Computed values

orthorhombic CuScZrS$_4$ (Imma, orthorhombic) / hybrid DFT (HSE06) / hole effective mass along the heaviest direction: 0.84 mₑ / valence band DOS mass: 0.93 mₑ / N$_v$ at 300 K: 2.3e+19 per cm³